Simulation summary

Pt3InGa2 in P21/m, #11 was studied in r²SCAN, where its CIE L* equals 78, its CIELAB red-green coordinate a* equals 0.00, its b* (CIELAB color) equals 4 and its C*_ab equals 4.
rhombohedral potassium metaniobate was studied in r²SCAN, where its frequency of the strongest IR mode equals 230 cm-1, its integrated IR intensity (strongest peak) equals 4154 km/mol, its combined IR intensity of all vibrational modes equals 9145 km/mol and its frequency of the highest polar LO mode equals 819 cm-1.
A (100)-oriented surface of Hf2Ti2N3 in C2/m, #12 (top layer Hf, then Ti) was studied in r²SCAN, where its E_vac − E_F equals 4.69 eV.
Within DSH, ilmenite-type ZnGeO3 in R-3 (+2.4% biaxial strain in the (0001) plane) is found to have a calculated electronic band gap of 5.17 eV.
Within OFR2, ThCu2Sb2 in P-3m1, #164 (+0.75% biaxial strain in the (0001) plane) is found to have a density of states N(E) averaged over approximately E_F ± 0.2 eV of 0.105 states/eV per atom, a total energy per atom referenced to zero strain of 1.303 meV atom⁻¹ and an average of the two in-plane principal stresses (tension taken as positive) of 1.438 GPa.
BaCo2Ge2 in I4/mmm, #139 was studied in r²SCAN, where its occupation n_4p per Ge atom equals 3.4 and its band center ε_4p − E_F of occupied Ge states equals -2.78 eV.
Electrons in ErS2 in P4/nmm was studied in r2SCAN + SOC (remark: The undoped crystal's own electrons and holes change the coefficient by 10 μV/K or more up to 10²¹ per cm³ at 300 K, up to 10²¹ at 600 K and up to 10²¹ at 900 K, and the second set's often at heavier doping and lower temperature too. Those values, of which some even have their sign reversed, hang on the overlap, and on giving electrons and holes the same relaxation time. r2SCAN can close a real gap), where its S (600 K, doping 1e+18 cm⁻³) equals 1 μV K⁻¹, its S (600 K, doping 1e+19 cm⁻³) equals 1 μV K⁻¹, its S (600 K, doping 1e+20 cm⁻³) equals 1 μV K⁻¹ and its S (600 K, doping 1e+21 cm⁻³) equals 1 μV K⁻¹.
The (001) surface of IrN2 in P21/c (9.3 Å film) was studied in MACE-MPA-0 (machine-learned potential) (remark: doubtful), where its surface energy equals 0.66 J/m2.
Au2O(SeO3)2 in Pba2, #32 was studied in r2SCAN+rVV10 and r2SCAN (remark: signs depend on the cell's orientation), where its piezoelectric stress coefficient e15 equals -0.11 C/m2, its piezoelectric stress coefficient e24 equals -0.13 C/m2, its piezoelectric stress coefficient e31 equals -0.03 C/m2, its piezoelectric stress coefficient e32 equals -0.03 C/m2 and its piezoelectric stress coefficient e33 equals -0.45 C/m2.
Ni5AuSn2 in Amm2 was studied in PBEsol (remark: without LO-TO splitting), where its ω_max(Γ) equals 243 cm-1.
InAuO2 in P63/mmc was studied in HSE06, where its calculated electronic band gap equals 1.09 eV.
Within HSE06 + SOC, holes in Ge3TeSe2 in P21/m is found to have a S (900 K, doping 1e+18 cm⁻³) of -123 μV K⁻¹, a S (900 K, doping 1e+19 cm⁻³) of 134 μV K⁻¹, a S (900 K, doping 1e+20 cm⁻³) of 185 μV K⁻¹ and a S (900 K, doping 1e+21 cm⁻³) of 55 μV K⁻¹.
ordered InP0.5As0.25Sb0.25 in P3m1, #156 was studied in HSE06, where its mean atomic volume equals 28.5 Å^3/atom.
A C-site vacancy (V_C) in C18H18Br2N2 in P21/c, #14 (site 4e at 0.19 0.09 0.39) was studied in r2SCAN+rVV10 with HSE06 band edges, where its zero-phonon line energy E_ZPL for capture of a hole by the defect with charge -1 equals 2.99 eV, its relaxation energy for hole capture in charge state -1 equals 1.78 eV, its luminescence band maximum for radiative capture of a hole by the defect with charge -1 equals 1.21 eV and its free-to-bound emission linewidth at 300 K (hole capture in charge state -1) equals 0.73 eV.
LaNiB4 in I4/mmm, #139 was studied in r²SCAN, where its DOS at the Fermi level equals 0.39 per eV per atom.
NbW3Mo2 in Imma, #74 was studied in r²SCAN, where its B_0 equals 279 GPa.
Zr2WTe6 in C2/m was studied in HSE06, where its density of states N(E) averaged over approximately E_F ± 0.2 eV equals 0.487 states/eV per atom.
Within r²SCAN, Ba4Ag2Au5 in P2/m, #10 is found to have an unscreened free-carrier plasma energy ħω_p of 2.72 eV, a lowest principal unscreened plasma frequency of 2.19 eV, a lowest plasmon excitation energy of 7.97 eV, a Q_LSP (−ε′/ε″) at 633 nm of 0.10, a total solar absorptance of an opaque surface of 50 % and a visible transmittance T_vis at a film thickness of 10 nm of 39 %.
Co2NiRh in Pmma was studied in r²SCAN, where its total magnetic moment per atom equals 1.40 μB/atom.
TiRhPdZn in F-43m, #216 was studied in r²SCAN, where its ΔE_f equals -0.69 eV/atom.
Within r²SCAN, Ti4Rh7Ge6 in Im-3m, #229 is found to have a R(450 nm) of 53 %, a R(550 nm) of 53 %, a R(633 nm) of 52 % and a R(650 nm) of 52 %.
Within r2SCAN+U, Cs2U3TaO12 in C2/m, #12 is found to have an occupation n_5p per Cs atom of 6.0, a VBM-referenced center of mass of the occupied Cs 5p partial DOS of -7.63 eV, an occupation n_6d per U atom of 1.6, a VBM-referenced center of mass of the occupied U 6d partial DOS of -4.06 eV, an occupation n_5f per U atom of 2.4 and a VBM-referenced center of mass of the occupied U 5f partial DOS of -2.49 eV.
P4/nmm CuMnAs(110) on Pnma NiSi(011) was studied in r2SCAN+rVV10, where its interfacial work of separation equals 2.39 J/m2, its shortest interatomic distance across the interface equals 2.31 Å and its interfacial contact potential equals -0.611 eV.
Rb3Bi3UTe8 in R-3m, #166 was studied in HSE06, where its calculated electronic band gap equals 1.85 eV.